Calculated properties

orthorhombic lanthanum copper aluminum sulfide La₂CuAlS₅ (Cmc2₁, orthorhombic), electrons in the conduction band; r2SCAN with spin–orbit coupling; highest power factor over relaxation time (300 K): 4.6 ×10¹⁰ W/(m K² s); highest power factor over relaxation time (600 K): 12 ×10¹⁰ W/(m K² s); highest power factor over relaxation time (900 K): 18 ×10¹⁰ W/(m K² s)